compound; symmetry; system; theory; remark; energy of NH3's fragments side by side in r2SCAN [eV]
BaGeSr; Pnma; (100)-oriented surface; r2SCAN; on (100), N next to Ba and Sr, H to Ge; -1.11